Q: What does r2SCAN with HSE06 band edges give for an Al vacancy in BaAlNbO5 (C2/c, #15) (in the growth that favours it most)?
A: The formation energy (EF = Eg/2) is 1.98 eV.

Task: estimate the HSE06 result for LiSmP4O12 (C2/c) (remark: 4f levels left out).
Answer: calculated smallest direct gap 8.14 eV

Q: What does r2SCAN + spin-orbit coupling give for electrons in NaMgH3 (Pnma)?
A: The Seebeck coefficient α for a doping density of 1e+18/cm³ at 600 K is -570 uV/K, the Seebeck coefficient α for a doping density of 1e+19/cm³ at 600 K is -375 uV/K, the Seebeck coefficient α for a doping density of 1e+20/cm³ at 600 K is -201 uV/K and the Seebeck coefficient α for a doping density of 1e+21/cm³ at 600 K is -110 uV/K.

Q: What does r2SCAN give for LaNiCu (P-6m2, #187)?
A: The Re εr at 633 nm wavelength is -3.3 and the imaginary part of the dielectric function at 633 nm is 22.

Task: estimate the r2SCAN result for TmCo2Ge2 (I4/mmm, #139).
Answer: width of the hyperbolic region 0.00 eV and average interband ε₂ between 800 and 2500 nm 34

Task: estimate the vdW-DF3-opt2 result for Nd2Ge3Te5Se5 (Pmn21, #31).
Answer: volume per atom 27.2 Å^3/atom

Q: What does r2SCAN+rVV10 give for C18H14FNO2 (P-1, #2)?
A: The DOS effective mass md* of the conduction band is 8.6 m₀, the NC (300 K) is 6.3e+20 cm⁻³, the spacing of the two lowest CBs is 0.05 eV, the mh is 5.0 m₀, the mh* (DOS) is 5.9 m₀ and the VB effective density of states at 300 K is 3.6e+20 cm⁻³.

Task: estimate the r2SCAN+U result for BaMn2(PO4)2 (R-3) (at 600 K).
Answer: third- to second-order force ratio F3/F2 in percent at classical thermal displacements 20, four-phonon percentage of the total scattering rate of heat-carrying phonons 22 and off-diagonal contribution to lattice thermal conductivity in percent 31

Task: estimate the r2SCAN result for LaRuAs2 (I4/mmm, #139).
Answer: compression modulus 98 GPa

Task: estimate the r2SCAN+rVV10 result for trigonal GeO2 (10-10) deposited on hexagonal K3P (0001).
Answer: minimum interfacial distance 2.49 Å and interface dipole 2.42 eV

Task: estimate the r2SCAN result for Sc4Pd2Zn (R-3m, #166).
Answer: Re εr at 633 nm wavelength -2.9 and imaginary part of the dielectric function at 633 nm 8.9

Q: What does r2SCAN give for PdAu4Zn (C2/m, #12)?
A: The reflectivity at 450 nm is 50 %, the reflectivity at 550 nm is 56 %, the reflectivity at 633 nm is 64 % and the reflectivity at 650 nm is 66 %.

Task: estimate the r2SCAN result for Sr2H3I (P-3m1) (at 300 K).
Answer: median mean free path (MFP) of heat-conducting phonons 10 nm, median phonon group velocity (heat-carrying modes) 2.0 km s⁻¹ and median lifetime of heat-carrying phonons 5.6 ps

Q: What does PBEsol give for TiCo2Al3 (P4/mmm, #123)?
A: The compression modulus is 159 GPa.

Q: What does r2SCAN+rVV10 give for cubic RbF (100) deposited on cubic BaS (100)?
A: The ideal work of separation is 0.331 J/m2, the minimum interfacial distance is 2.78 Å and the interface dipole is -1.54 eV.

Q: What does r2SCAN + spin-orbit coupling give for anti-K2NiF4-type Sr4P2O?
A: The intrinsic Seebeck coefficient at 900 K with DOS scattering is -855 uV/K.